Simulation summary

compound, space group, method, result
C4H14Cl4CuN2, P2_1/c, r2SCAN+rVV10, site moments (Cu) 0.58 μB
Sc4AuGeC2, P-6m2, DFT-r2SCAN, site moments (Au) 0.03 μB
NiPO4, Cmcm, r2SCAN+U, site moments (Ni) 1.76 μB
Eu4OCl6, P6_3mc, r2SCAN+rVV10, site moments (O) -0.08 μB
Fe2Rh4ZnAl, P4/mmm, DFT-r2SCAN, site moments (Rh) 0.64 μB; site moments (Al) -0.04 μB
Li2CeCoH8, P-3m1, DFT-r2SCAN, site moments (Ce) 0.95 μB
Eu2PtSi3, P6/mmm, DFT-r2SCAN, site moments (Pt) -0.04 μB
Sc6CoSn2, P-62m, DFT-r2SCAN, site moments (Co) 0.61 μB; site moments (Sn) -0.05 μB
SrCuPuO5, C2/c, DFT-r2SCAN, site moments (Cu) -0.32 μB; site moments (Pu) 1.53 μB
Fe2CoGa, P4/mmm, DFT-r2SCAN, site moments (Fe) 2.78 μB; site moments (Co) 1.76 μB; site moments (Ga) -0.14 μB
PdGaTeO6, C2/c, DFT-r2SCAN, site moments (Pd) 0.63 μB
GaCr4S8, F-43m, DFT-r2SCAN, site moments (Ga) 0.03 μB; site moments (Cr) 2.64 μB